{"formula": "Ag2Cu5", "sg": "I4/mmm", "xc": "EAM (force field)", "volume of the conventional unit cell (14 atoms) [Å³]": 193.0}
{"formula": "K2ZnI4", "sg": "P2_1", "xc": "r2SCAN+rVV10", "volume of the conventional unit cell [Å³]": 557.6, "number of atoms in the cell": 14}
{"formula": "Na3AsS3", "sg": "P2_13", "xc": "r2SCAN", "volume of the conventional unit cell [Å³]": 621.3, "number of formula units Z": 4, "volume per atom [Å³]": 22.19}
{"formula": "Ba2CuO3", "sg": "Immm", "xc": "HISS", "volume of the conventional unit cell (Z = 2) [Å³]": 201.8}
{"formula": "TiTaSi4", "sg": "F222", "xc": "LDA", "volume of the conventional unit cell (Z = 4) [Å³]": 331.8}
{"formula": "Y3GeC", "sg": "Pnma", "xc": "PBEsol", "volume of the conventional unit cell (Z = 4) [Å³]": 432.4}
{"formula": "LaYS2", "sg": "R-3m", "xc": "PBEsol", "volume of the conventional unit cell (hexagonal axes, 12 atoms) [Å³]": 267.6, "volume per atom [Å³]": 22.30}
{"formula": "TaHfN2", "sg": "Imm2", "xc": "PBE", "volume of the conventional unit cell [Å³]": 91.56, "number of formula units Z": 2}
{"formula": "NbRu4Al3", "sg": "P4/mmm", "xc": "PET-MAD-S 1.6 (machine-learned potential)", "volume of the conventional unit cell [Å³]": 111.4, "number of atoms in the cell": 8}
{"formula": "MgTiO", "sg": "P3m1", "xc": "r2SCAN+rVV10", "volume of the conventional unit cell (6 atoms) [Å³]": 74.04}
{"formula": "Ti3NbZn2", "sg": "P4/mmm", "xc": "BEEF-vdW", "volume of the conventional unit cell [Å³]": 98.73, "number of formula units Z": 1}
{"formula": "MoRhCu", "sg": "Imm2", "xc": "HSE06", "volume of the conventional unit cell (Z = 2) [Å³]": 80.81}
{"formula": "AgNbO3", "sg": "R3c", "xc": "PBE", "volume of the conventional unit cell (hexagonal axes, Z = 6) [Å³]": 377.6}
{"formula": "BeGeN2", "sg": "Pmc21", "xc": "HSE06", "volume of the conventional unit cell (Z = 2) [Å³]": 72.96}
{"formula": "CuGa2Si2N5", "sg": "P-6m2", "xc": "r2SCAN", "volume of the conventional unit cell [Å³]": 111.0, "number of atoms in the cell": 10}
{"formula": "Cr2SnBi4", "sg": "P21/m", "xc": "r2SCAN+rVV10", "volume of the conventional unit cell (42 atoms) [Å³]": 1150}
{"formula": "Ca2Ni3CuGe2", "sg": "P3m1", "xc": "r2SCAN", "volume of the conventional unit cell (8 atoms) [Å³]": 141.4}
{"formula": "HfTi4S4Se6", "sg": "P3m1", "xc": "r2SCAN+D3(BJ)", "volume of the conventional unit cell (15 atoms) [Å³]": 320.5}
{"formula": "K", "sg": "Im-3m", "xc": "PET-OMAD-S (machine-learned potential)", "volume of the conventional unit cell (2 atoms) [Å³]": 141.1}
{"formula": "Sr2HfTiO6", "sg": "I4/m", "xc": "r2SCAN", "volume of the conventional unit cell [Å³]": 255.7, "number of formula units Z": 2}
{"formula": "Mn2Co3Ga", "sg": "Cmmm", "xc": "r2SCAN", "volume of the conventional unit cell [Å³]": 283.2, "number of formula units Z": 4}
{"formula": "CsErZnTe3", "sg": "Cmcm", "xc": "r2SCAN", "volume of the conventional unit cell (Z = 4) [Å³]": 873.1}
{"formula": "Sc3Pd2Ag", "sg": "P4/mmm", "xc": "r2SCAN", "volume of the conventional unit cell [Å³]": 111.6, "number of atoms in the cell": 6}
{"formula": "BaNiSn3", "sg": "I4mm", "xc": "PBEsol", "volume of the conventional unit cell (10 atoms) [Å³]": 248.0}
{"formula": "KCeVO5", "sg": "C2/c", "xc": "r2SCAN", "volume of the conventional unit cell [Å³]": 532.8, "number of formula units Z": 4, "volume per atom [Å³]": 16.65}
{"formula": "ScCuPb", "sg": "P-62m", "xc": "PET-MAD-S 1.6 (machine-learned potential)", "volume of the conventional unit cell (Z = 3) [Å³]": 179.1}
{"formula": "Mn3PtNi4", "sg": "C2/m", "xc": "r2SCAN", "volume of the conventional unit cell (Z = 2) [Å³]": 200.0}
{"formula": "WMo2ReS8", "sg": "P3m1", "xc": "PBE+D3(BJ)", "volume of the conventional unit cell (12 atoms) [Å³]": 206.0}
{"formula": "FeAsO3", "sg": "R3m", "xc": "PBEsol", "remark": "not the ground state", "volume of the conventional unit cell (hexagonal axes, Z = 3) [Å³]": 196.4, "volume per atom [Å³]": 13.09}
{"formula": "TaAl5", "sg": "P4/mmm", "xc": "rMS-RPBEl", "volume of the conventional unit cell [Å³]": 99.15, "number of formula units Z": 1}
{"formula": "InAl2P2As", "sg": "I-4m2", "xc": "GFN1-xTB (tight binding)", "volume of the conventional unit cell [Å³]": 274.5, "number of atoms in the cell": 12}
{"formula": "HfIr", "sg": "P2_1/m", "xc": "r2SCAN", "volume of the conventional unit cell [Å³]": 70.52, "number of formula units Z": 2}